First-principles data

## Mo2Te3Se (P-6m2)
r2SCAN+rVV10 results
electron mass (in the ab plane): 0.45 m_e

## TmBiCl6 (thulium bismuth chloride) (C2)
r2SCAN+rVV10 results
electron mass (along b): 3.5 m_e
electron mass (along a): 4.0 m_e
electron mass (normal to the ab plane): 17 m_e

## LiInTeS (Cc)
r2SCAN+rVV10 results
electron mass (at 17° from c): 0.24 m_e
electron mass (along b): 0.29 m_e
electron mass (at 17° from the normal to the bc plane): 0.35 m_e

## CrZrNbO6 (chromium zirconium niobium oxide) (P4_2nm)
r2SCAN+U results
electron mass (in the ab plane): 1.9 m_e
electron mass (along c): 1.1 m_e